Simulation summary

## Ni$_2$FeO$_5$B ludwigite, (111)-oriented surface, terminated by FeO (out of FeO$_2$B) over O, OB (out of FeO$_2$B) and Ni$_2$O$_4$, from the bulk band edges
r²SCAN+U results
surface electron affinity χ: 3.82 eV

## V$_3$AsTe$_3$ [#176], (11$\bar{2}$0)-oriented surface, terminated by half a layer of As over V, from the bulk band edges
DFT-r2SCAN results
surface electron affinity χ: 4.65 eV

## TaIrGe [F-43m], (110) surface, 8.4 Å film
DFT-HSE06 results
surface electron affinity χ: 4.31 eV

## ZrSSe [Pmn21], sheet, 5 layers
r²SCAN+D3(BJ) results
remark: doubtful
surface electron affinity χ: 5.20 eV

## chalcopyrite MgSiAs$_2$ [#122], (101)-oriented surface, terminated by half a layer of As over Mg, from the bulk band edges
DFT-HSE06 results
surface electron affinity χ: 3.16 eV

## Ni$_2$Ge$_3$O$_8$ [#12], (001)-oriented surface, terminated by half a layer of Ge over O, from the bulk band edges
DFT-HSE06 results
surface electron affinity χ: 3.39 eV

## Tm$_2$SrO$_4$ [#62], (001)-oriented surface, terminated by O over O and Sr, from the bulk band edges
DFT-r2SCAN results
remark: 4f levels left out
surface electron affinity χ: 1.25 eV

## MgCl$_2$, free-standing 2D crystal, in-plane ε$_{xx}$ = ε$_{yy}$ = -0.5%
DFT-HSE06 results
electron affinity χ: 1.69 eV

## In$_2$Se$_5$ [#9], (001)-oriented surface, terminated by Se over Se and In, from the bulk band edges
r²SCAN+rVV10 results
surface electron affinity χ: 4.13 eV

## C$_{12}$H$_6$Br$_2$Cu$_2$FeN$_8$ [#15], (001)-oriented surface, terminated by H over H, from the bulk band edges
DFT-HSE06 results
surface electron affinity χ: 3.00 eV

## ScVPt2Sn2 [Pmn21], (011) surface, ending in Pt0.5Sn (out of ScPtSn) over VPtSn, from the bulk band edges
DFT-r2SCAN results
surface electron affinity χ: 4.14 eV

## MoCaO$_4$ [#141], (110)-oriented surface, thickness t = 10.4 Å
DFT-PBEsol results
surface electron affinity χ: 4.02 eV

## C$_4$H$_{14}$F$_2$N$_2$O$_{10}$P$_2$U$_2$ [#2], (10$\bar{2}$)-oriented surface, terminated by OF over 2 H, from the bulk band edges
r²SCAN+rVV10 results
surface electron affinity χ: 4.49 eV

## Zn2TeSe [P-4m2], (112) surface, ending in Zn2TeSe over Zn2TeSe, from the bulk band edges
r²SCAN+rVV10 results
surface electron affinity χ: 4.06 eV

## PuRb$_2$O$_2$Cl$_4$ [#12], (001)-oriented surface, terminated by Rb over O, from the bulk band edges
DFT-HSE06 results
surface electron affinity χ: 4.45 eV

## KAlAs2O7 [P-1], (1-10) surface, ending in 2 O over 2 O and Al, from the bulk band edges
DFT-HSE06 results
surface electron affinity χ: 3.25 eV